Simulation summary

r2SCAN run on tetragonal yttrium aluminum germanide YAlGe [I4/mmm, no. 139] finished: states at the Fermi level per eV per atom of its element (Y 4d) = 0.58, states at the Fermi level per eV per atom of its element (Al 3p) = 0.26, states at the Fermi level per eV per atom of its element (Ge 4s) = 0.016, states at the Fermi level per eV per atom of its element (Ge 4p) = 0.24
r2SCAN run on zincblende aluminum arsenide [F-43m, no. 216], diffusion of the Sn_Al-V_Al complex, doubly negative finished: migration barrier (in all three dimensions) = 1.97 eV, top of the highest hop in which the guest moves = 1.75 eV
r²SCAN+U run on spinel zinc cobaltite finished: mean electron effective mass = 0.95 electron masses
r²SCAN+rVV10 shifted to the HSE06 gap run on CdI2-type hafnium diselenide finished: refractive index at 589 nm (across c) = 4.17, refractive index at 589 nm (along c) = 3.28 [measured: refractive index 2.84 (at 589 nm, only one index listed)]
LDA run on Ga4S2SeTe, Sb dopant on a Se site (Sb_Se) in a sheet, 1 in 4 (remark: doubtful: the moment doesn't fit the electron count, so bands are partly filled on this k-mesh) finished: net spin moment of the cell = 0.503 μB, largest spin moment on one atom = 0.075 μB
r2SCAN run on tetragonal intermetallic MgPd14Al [P4/mmm, no. 123] finished: quadrupole coupling size (Al) = 1.31 MHz, highest NQR line (Al) = 0.393 MHz
PBEsol run on tetragonal lithium thallium aluminum selenide Li2TlAlSe4 [I-4, no. 82], -2% biaxial strain in the (001) plane finished: volume = 24.4 Å³ per atom
HSE06+SOC run on rhombohedral yttrium scandium indium oxide YScIn2O6 [R3, no. 146], electrons finished: Seebeck coefficient at 900 K (doping 1e+18 per cm³) = -515 μV/K, Seebeck coefficient at 900 K (doping 1e+19 per cm³) = -319 μV/K, Seebeck coefficient at 900 K (doping 1e+20 per cm³) = -141 μV/K
r2SCAN run on monoclinic sodium yttrium scandium sulfide Na2YScS4 [P2/m, no. 10] finished: electron density of states mass = 1.2 m_e, effective density of conduction states at 300 K = 3.2e+19 per cm³, distance to the next conduction band = 0.08 eV, hole mass = 0.88 m_e, hole density of states mass = 1.6 m_e, effective density of valence states at 300 K = 4.9e+19 per cm³
r²SCAN+rVV10 run on NiAs-type scandium monotelluride finished: interband ε2 (3 eV) = 5.6, interband ε2 (5 eV) = 8.1
r2SCAN run on K2HOCl [P21/m] finished: volume = 21.0 Å³ per atom
r²SCAN+U+rVV10 run on orthorhombic Br6NaO2W2 [Imm2, no. 44] finished: density = 5.61 g/cm³